Computed values

MgV5O12 (space group P1) by Boltzmann equation in r2SCAN+U -> wave-like tunneling fraction of the lattice thermal conductivity at room temperature from the Boltzmann transport equation with r2SCAN+U 23.14 %, average frequency-normalised phonon broadening at room temperature from r2SCAN+U Boltzmann transport calculations 3.49 %